[DFT-r2SCAN] SrRhSi3 (I4mm): volume of the unit cell (10 atoms) = 181.1 Å³
[DFT-HSE06] RbBa2CuC6 (P-6m2): volume of the unit cell (10 atoms) = 301.0 Å³
[DFT-PBEsol] Be3ZnSeTe3 (R3m): volume of the unit cell (hexagonal axes, 24 atoms) = 531.8 Å³
[r²SCANh] Ca3SnTe4 (R-3m): volume of the unit cell (hexagonal axes) = 783.6 Å³, number of atoms in the cell = 24
[SevenNet-0 (machine-learned potential)] MnCo2Pd5 (Cmmm): volume of the unit cell (Z = 2) = 228.5 Å³
[DFT-PBEsol] rock-salt ZnS: volume of the unit cell (8 atoms) = 126.6 Å³
[DFT-r2SCAN] RbMg4P2Bi (P4/mmm): volume of the unit cell = 219.2 Å³, number of formula units Z = 1, volume per atom = 27.40 Å³
[DFT-PBEsol] Ta3Sn (Cmcm): volume of the unit cell (Z = 4) = 301.0 Å³, volume per atom = 18.81 Å³
[DFT-r2SCAN] FePb2 (Fmmm): volume of the unit cell (Z = 8) = 549.5 Å³
[DFT-PBE] Pd3In2 (R-3m): volume of the unit cell (hexagonal axes, Z = 3) = 267.9 Å³
[DFT-r2SCAN] CGe2Si5 (P3m1): volume of the unit cell (Z = 1) = 147.7 Å³, volume per atom = 18.46 Å³
[DFT-PBE] Na2F (P-3m1) (remark: doubtful: the cell isn't fully relaxed): volume of the unit cell = 61.29 Å³, number of formula units Z = 1
[DFT-r2SCAN] Ga4Al2O9 (P-3c1): volume of the unit cell = 277.8 Å³, number of atoms in the cell = 30
[MACE-MPA-0 (machine-learned potential)] Mg2SbAs3 (Cmc21): volume of the unit cell = 685.7 Å³, number of formula units Z = 4, volume per atom = 28.57 Å³
[BLYP] CsLu7Se11 (Cmce): volume of the unit cell = 4671 Å³, number of atoms in the cell = 152
[DFT-HSE06] InSiS3 (P-31m): volume of the unit cell = 253.5 Å³, number of atoms in the cell = 10
[r²SCAN+U] FeScO2 (R-3m): volume of the unit cell (hexagonal axes) = 156.2 Å³, number of atoms in the cell = 12, volume per atom = 13.02 Å³
[DFT-HSE06] ScSb2O4Cl (P4/mmm): volume of the unit cell (8 atoms) = 116.6 Å³
[MS2] Pt2Pd2GeSi3 (Pm): volume of the unit cell = 120.2 Å³, number of formula units Z = 1
[HSE06+D3(BJ)] SnTeSe4 (C2/m): volume of the unit cell = 299.7 Å³, number of formula units Z = 2
[WC] BaMgBiF (P4/nmm): volume of the unit cell (Z = 2) = 209.8 Å³
[DFT-PBEsol] TaNbW2 (Pmmm): volume of the unit cell = 65.95 Å³, number of formula units Z = 1
[DFT-PBE] TiSiC2 (P3m1): volume of the unit cell = 94.52 Å³, number of atoms in the cell = 8, volume per atom = 11.81 Å³
[DFT-r2SCAN] GdFe4B (P6/mmm): volume of the unit cell = 158.9 Å³, number of atoms in the cell = 12
[DFT-r2SCAN] Zr2Pd3Au4 (C2/m): volume of the unit cell (Z = 2) = 308.7 Å³
[SevenNet-l3i5 (machine-learned potential)] Co2Ni2Cu3Pd (Pmm2): volume of the unit cell (Z = 1) = 94.38 Å³, volume per atom = 11.80 Å³
[DFT-r2SCAN] CaMg4Sn2 (P42/mnm): volume of the unit cell = 354.3 Å³, number of atoms in the cell = 14
[DFT-r2SCAN] CdZnAs4 (Pc): volume of the unit cell = 303.7 Å³, number of atoms in the cell = 12
[DFT-HSE06] CaPtZnAl2 (I4mm): volume of the unit cell (Z = 2) = 194.6 Å³
[r²SCAN+rVV10] CsHgPO4 (C2): volume of the unit cell (Z = 2) = 267.0 Å³, volume per atom = 19.07 Å³
[DFT-r2SCAN] Nb4AlC3 MAX phase: volume of the unit cell (Z = 2) = 207.5 Å³
[PET-OMat-S (machine-learned potential)] Co (Fm-3m): volume of the unit cell = 43.47 Å³, number of atoms in the cell = 4, volume per atom = 10.87 Å³